Simulation summary

Formula; Space group; System; Method; Remark; Computed energy gap [eV]
Ga₄BAs₅; I-4m2, No. 119; uniaxially strained by -2% along [100]; optB88-vdW; -; 0.3
GaB₂As₃; P3m1, No. 156; lattice parameters set to GaB₂P₃ values; r2SCAN; -; 0.0
Tb₂Sc₂Ge₂H₃; I4/mmm, No. 139; -; r2SCAN; 4f levels left out; 0.0
Sr2Cu2O5; Ima2; -; HSE06; -; 0.0